Simulation summary

When CaBe2P2 (P-3m1) is calculated with r2SCAN, the minimum Be–P interatomic distance is 2.23 Å and the minimum Ca–P interatomic distance is 2.86 Å.
We ran r2SCAN on magnesium palladium platinum phosphide (Mg₃Pd₄Pt₃P₂) (Cmmm) and found that its minimum Pt–P interatomic distance is 2.27 Å, its minimum Pd–P interatomic distance is 2.34 Å, its minimum Mg–Pd interatomic distance is 2.75 Å and its minimum Mg–Pt interatomic distance is 2.75 Å.
We ran r2SCAN on La₂PtAu₃Zn₄ intermetallic (P-4m2) and found that its minimum Au–Zn interatomic distance is 2.51 Å, its minimum Pt–Zn interatomic distance is 2.56 Å and its minimum La–Pt interatomic distance is 3.29 Å.
When Zr2Pd3 (Cmcm) is calculated with r2SCAN, the minimum Zr–Pd interatomic distance is 2.75 Å.
We ran r2SCAN on barium silver germanide (Ba₂AgGe₃) (Fmmm) and found that its shortest Ge–Ge bond length is 2.50 Å, its minimum Ag–Ge interatomic distance is 2.61 Å, its minimum Ba–Ge interatomic distance is 3.48 Å and its minimum Ba–Ag interatomic distance is 3.57 Å.
We ran r2SCAN on Ca₃Pt₂Ga₉ intermetallic (Immm) and found that its minimum Pt–Ga interatomic distance is 2.54 Å, its shortest Ga–Ga bond length is 2.60 Å and its minimum Ca–Ga interatomic distance is 3.09 Å.
We ran r2SCAN on BaWO₆Se (P2₁/c) and found that its minimum Se–O interatomic distance is 1.70 Å, its minimum W–O interatomic distance is 1.77 Å and its minimum Ba–O interatomic distance is 2.74 Å.
When Ba2MgAu3Zn4 (P-4m2) is calculated with r2SCAN, the minimum Au–Zn interatomic distance is 2.66 Å, the minimum Mg–Zn interatomic distance is 2.74 Å and the minimum Ba–Au interatomic distance is 3.42 Å.
When yttrium tin nitride (Y₃SnN₂) (P6₃/mmc) is calculated with r2SCAN, the minimum Y–N interatomic distance is 2.38 Å and the minimum Y–Sn interatomic distance is 3.24 Å.
We ran r2SCAN+rVV10 on CdCu₂GeTeSe₃ (Cm) and found that its minimum Cu–Se interatomic distance is 2.40 Å, its minimum Ge–Se interatomic distance is 2.40 Å, its minimum Cu–Te interatomic distance is 2.54 Å and its minimum Cd–Se interatomic distance is 2.65 Å.
We ran r2SCAN+U on Mn₅Mg₄Te₃O₁₈ (C2/c) and found that its minimum Te–O interatomic distance is 1.91 Å, its minimum Mg–O interatomic distance is 1.92 Å and its minimum Mn–O interatomic distance is 2.03 Å.
When C₁₀H₈Br₂HgN₂S₂ (C2/c) is calculated with r2SCAN+rVV10, the minimum H–C interatomic distance is 1.08 Å, the minimum N–C interatomic distance is 1.33 Å, the shortest C–C bond length is 1.38 Å, the minimum C–S interatomic distance is 1.77 Å, the minimum N–Hg interatomic distance is 2.44 Å and the minimum Hg–Br interatomic distance is 2.52 Å.